formula; symmetry; theory; result
CaMg3VO5; R3m; r2SCAN+U; "unit cell volume (hexagonal axes) 307.8 Å³; number of formula units Z 3; volume per atom 10.26 Å³"
NbPt3; P21/m; SG4; "unit cell volume 245.2 Å³; number of atoms in the cell 16"
monoclinic Fe2Ba2AgN3; Cc; r²SCAN; unit cell volume (32 atoms) 573.6 Å³
hexagonal PdVS2; P-6m2; OFR2; "unit cell volume 62.29 Å³; number of atoms in the cell 4; volume per atom 15.57 Å³"
Y6AlSb2; P-62m; r²SCAN; "unit cell volume 256.6 Å³; number of atoms in the cell 9"
monoclinic Zr3BN5; P21/c; r²SCAN; "unit cell volume 442.8 Å³; number of atoms in the cell 36"
cubic AlNi3; Fm-3m; EAM (force field); "unit cell volume 197.0 Å³; number of formula units Z 4"
orthorhombic Al3PdRu2; Cmmm; r²SCAN; "unit cell volume 161.3 Å³; number of formula units Z 2"
hexagonal AgNaTe; P63mc; r2SCAN+rVV10; "unit cell volume (6 atoms) 146.4 Å³; volume per atom 24.40 Å³"
monoclinic C8H5NO8U; C2/c; r2SCAN+rVV10; unit cell volume (92 atoms) 1018 Å³
Sc4TaRh5; P4/mmm; r²SCAN; unit cell volume (Z = 1) 164.7 Å³
monoclinic VTa5N3; Cm; r²SCAN; "unit cell volume 232.1 Å³; number of atoms in the cell 18"